Simulation summary

Q: What does SevenNet-l3i5 (machine-learned potential) give for AlGaP2 in No. 123?
A: The unit cell volume is 65.39 Å³ and the number of atoms in the cell is 4.

Task: estimate the r²SCAN result for TaV5N6 in No. 189.
Answer: unit cell volume (12 atoms) 106.8 Å³ and volume per atom 8.899 Å³